Computed values

We ran r2SCAN+rVV10 on As1 Ca1 Ge1 in P2_1/c and found that its unit cell volume is 290.2 Å³, its number of atoms in the cell is 12 and its volume per atom is 24.18 Å³.